Calculated properties

InSn2S4 (space group C2/m) | r²SCAN+rVV10 | ω_p (E ∥ a): 1.94 eV | plasma frequency along the b axis: 3.20 eV | plasma frequency for light polarized along c: 1.74 eV | max. eigenvalue of the ω_p tensor: 3.20 eV
tetragonal KBa3Hf2Nb2O12 (space group P-4m2, No. 115) | r²SCAN+rVV10 | ω_p (E ∥ a): 2.54 eV | plasma frequency along the b axis: 2.54 eV | plasma frequency for light polarized along c: 2.50 eV | max. eigenvalue of the ω_p tensor: 2.54 eV